First-principles data

Task: estimate the DFT-r2SCAN result for Ag9Ge2O8I (C2/m).
Answer: shear modulus μ 10.9 GPa, modulus of elasticity 31.1 GPa, Poisson ratio (ν) 0.43, density 6.86 g cm⁻³, K 66.8 GPa and universal elastic anisotropy index 0.87

Q: What does DFT-r2SCAN give for Ba4Nb2O9 (P63/m, No. 176)?
A: The maximum polar-mode LO frequency ωLO is 773 cm⁻¹.

Task: estimate the r2SCAN shifted to the HSE06 gap result for Na6OsO6 (R-3, No. 148).
Answer: refractive index n (λ → ∞) 2.32, electronic dielectric constant 5.38, optical anisotropy Δn in the long-wavelength limit 0.558, Δn at 589 nm 1.965 and direct-transition absorption onset at α = 1 × 10⁴ cm⁻¹ 1.50 eV

Task: estimate the r2SCAN+U result for Ag3Cu8AuO6 (C2/m, No. 12).
Answer: 4-phonon to total scattering rate ratio τ_4ph⁻¹/τ_tot⁻¹ for heat-carrying modes (phonon BTE, r2SCAN+U, 300 K) 22.7 %

Q: What does HSE06 + SOC give for n-type conduction in HgCd2SeS2 (Cmc21, No. 36)?
A: The thermopower at room temperature for a doping level of 1e+18 cm⁻³ is -228 uV/K, the thermopower at room temperature for a doping level of 1e+19 cm⁻³ is -79 uV/K and the thermopower at room temperature for a doping level of 1e+20 cm⁻³ is -22 uV/K.

Task: estimate the DFT-r2SCAN result for CaCo3Ge2 (P6/mmm, No. 191).
Answer: real part of the dielectric constant at a wavelength of 633 nm -1.3 and imaginary part of the dielectric function at 633 nm 14

Q: What does r2SCAN+rVV10 give for a film of tetragonal HfO2(101) on Sb2TeSe2(0001)?
A: The work of separation (WoS) is 0.32 J m⁻² and the d_min (film–substrate) is 3.25 Å.

Task: estimate the DFT-r2SCAN result for CuNbN2 (R-3m).
Answer: mean longitudinal optical phonon energy 48 meV

Q: What does HSE06 fit to orders, Monte Carlo give for V3O4 (I41md) (transition: Néel)?
A: The Néel point from a fit to magnetic orders with the HSE06 hybrid functional is 319 K.

Q: What does r2SCAN+rVV10 on a learned potential's paths give for Li migration by the vacancy mechanism in Li2SnSe3 (Cc) (charge: 1, path: the easiest that leads in all three directions)?
A: The migration barrier Em for 3D percolation is 0.46 eV.

Task: estimate the DFT-PBEsol result for Cu4ZnAl (C2/m, No. 12) (-1.5% biaxial strain in the (100) plane).
Answer: unit-cell edge length a 8.398 Å, cell length b 3.426 Å, unit-cell edge length c 5.251 Å, density 8.030 g cm⁻³, mean nearest-neighbor separation 2.527 Å and smallest first-neighbour distance of zinc 2.531 Å

Q: What does DFT-HSE06 give for La2RuSe (P4/mmm, No. 123)?
A: The second-order elastic constant C33 is 173.3 GPa, the second-order elastic constant C44 is 31.36 GPa and the Poisson's ratio (Hill) is 0.304.

Task: estimate the DFT-r2SCAN result for Sc2CoNi (P4/mmm, No. 123).
Answer: plasma frequency ωp 5.30 eV, root mean square (RMS) electron velocity on the Fermi surface 6.23 ×10⁵ m/s, ρ0λ product 11.2 ×10⁻¹⁶ Ω m², lowest plasma frequency ωp 4.91 eV, maximum Drude plasma frequency 5.48 eV and ρλ product along the best axis 10.2 ×10⁻¹⁶ Ω m²

Q: What does DFT-HSE06 give for beryllium selenide (P63/mmc, No. 194) (at 8 GPa)?
A: The average electron effective mass is 0.38 m₀.

Q: What does DFT-r2SCAN give for Ce2Ir5B4 (Fmmm, No. 69)?
A: The EFG tensor eigenvalue Vzz for B is 0.78 ×10²¹ V/m², the asymmetry parameter η of the B EFG tensor is 0.65, the modulus of the boron nuclear quadrupole coupling e²Qq/h is 0.769 MHz and the highest nuclear quadrupole resonance frequency of boron is 0.411 MHz.

Task: estimate the DFT-r2SCAN result for Fe5Ni3 (Fmmm).
Answer: plasma frequency ωp 6.07 eV, root mean square (RMS) electron velocity on the Fermi surface 5.09 ×10⁵ m/s, ρ0λ product 9.48 ×10⁻¹⁶ Ω m², lowest plasma frequency ωp 6.02 eV, maximum Drude plasma frequency 6.17 eV and ρλ product along the best axis 9.21 ×10⁻¹⁶ Ω m²

Task: estimate the r2SCAN+rVV10 result for KSrVSe4 (P21/m, No. 11).
Answer: ΔE_hull 0.0 meV/atom, cohesive energy of the solid 4.07 eV per atom and density 4.03 g cm⁻³

Q: What does r2SCAN+rVV10 give for Im-3m Na(100) on Fd-3m SrPd2(100)?
A: The work of separation (WoS) is 1.27 J m⁻², the d_min (film–substrate) is 2.76 Å and the interfacial contact potential is -1.20 eV.

Task: estimate the DFT-r2SCAN result for HfBeSi (P63/mmc, No. 194).
Answer: rms vibrational amplitude of hafnium along a single axis at T = 0 K 0.028 Å, rms vibrational amplitude of beryllium along a single axis at T = 0 K 0.062 Å and rms vibrational amplitude of silicon along a single axis at T = 0 K 0.044 Å

Task: estimate the DFT-r2SCAN result for Pt3ZnGa2 (P4/mmm, No. 123).
Answer: frequency of the lowest Γ-point optical mode (negative values denote imaginary frequencies) 32.85 cm⁻¹

Q: What does r2SCAN shifted to the HSE06 gap give for AgBiO2 (P63/mmc, No. 194)?
A: The refractive index at 589 nm (E ⊥ c) is 2.63 and the refractive index at 589 nm for light polarized along c is 2.37.

Q: What does DFT-r2SCAN give for LiTiRuAs (F-43m)?
A: The density is 7.088 g cm⁻³, the mean nearest-neighbor separation is 2.599 Å, the unit-cell edge length a is 6.003 Å and the mean distance between the arsenic site and the 8 closest atoms is 2.599 Å.

Task: estimate the r2SCAN + SOC result for holes in Li2GeF6 (P42/mnm).
Answer: thermopower at 600 K for a doping level of 1e+18 cm⁻³ 757 uV/K, thermopower at 600 K for a doping level of 1e+19 cm⁻³ 559 uV/K, thermopower at 600 K for a doping level of 1e+20 cm⁻³ 362 uV/K and thermopower at 600 K for a doping level of 1e+21 cm⁻³ 179 uV/K

Task: estimate the DFT-r2SCAN result for Ti2CrRu (P4/mmm, No. 123).
Answer: ⟨V_Bader⟩(Ti) 10.2 Å³, ⟨V_Bader⟩(Cr) 17.1 Å³ and ⟨V_Bader⟩(Ru) 20.5 Å³

Q: What does HSE06 + SOC give for GaN/In0.375Al0.625N on GaN(0001)?
A: The theoretical band gap of GaN is 3.22 eV.

Q: What does r2SCAN+U+rVV10 give for Tl2Cu3NpF12 (R-3m)?
A: The mean Bader charge on thallium atoms is 0.92 e, the mean Bader charge on copper atoms is 1.46 e, the mean Bader charge on neptunium atoms is 2.74 e and the mean Bader charge on fluorine atoms is -0.74 e.

Task: estimate the WC result for TiAg2Au (I4/mmm, No. 139).
Answer: DOS within ~0.2 eV of EF 0.799 states/eV per atom, mean magnitude of the group velocity on the Fermi surface 2.685 10⁵ m/s, spin polarization near EF 21.82 % and maximum local spin moment 0.540 Bohr magnetons

Task: estimate the DFT-r2SCAN result for La2TcO5 (I4/m, No. 87).
Answer: EFG tensor eigenvalue Vzz for La -4.94 ×10²¹ V/m², asymmetry parameter η of the La EFG tensor 0.69, modulus of the lanthanum nuclear quadrupole coupling e²Qq/h 24.6 MHz, highest nuclear quadrupole resonance frequency of lanthanum 5.00 MHz, EFG tensor eigenvalue Vzz for Tc 19.2 ×10²¹ V/m² and asymmetry parameter η of the Tc EFG tensor 0.00

Task: estimate the r2SCAN+U shifted to the HSE06 gap result for Ag3FeF7 (Cm).
Answer: theoretical energy difference ΔE (absorption onset minus band gap) 0.09 eV, direct-transition absorption onset at α = 10 × 10⁴ cm⁻¹ 1.18 eV and ideal solar conversion efficiency of a 0.5 micron thick PV cell without phonon-assisted absorption 26.3 %

Task: estimate the DFT-r2SCAN result for BaCaPd10 (Pmmm, No. 47).
Answer: volume per atom 19 Å³/atom

Q: What does rVV10 give for Sr5Se4Te (I4/m)?
A: The theoretical lowest direct bandgap is 2.317 eV.

Q: What does DFT-HSE06 give for Ba2SrCo2O6 (R-3m, No. 166)?
A: The largest magnitude of the magnetisation integrated over one Co-centred atomic sphere is 2.77 Bohr magnetons and the largest magnitude of the magnetisation integrated over one O-centred atomic sphere is 0.29 Bohr magnetons.